Computed values

r2SCAN run on trirubidium arsenate (Pnma) finished: Rb phonon band center = 84 cm-1, As phonon band center = 318 cm-1, O phonon band center = 392 cm-1
r2SCAN run on aluminium cyclohexaphosphate (AlP3O9) finished: Al phonon band center = 419 cm-1, P phonon band center = 657 cm-1, O phonon band center = 559 cm-1
r2SCAN+U run on MgVC2O6 (R-3) finished: Mg phonon band center = 311 cm-1, V phonon band center = 253 cm-1, C phonon band center = 1029 cm-1, O phonon band center = 549 cm-1
r2SCAN+rVV10 run on In2GeSe (I-42d) finished: In phonon band center = 111 cm-1, Ge phonon band center = 176 cm-1, Se phonon band center = 135 cm-1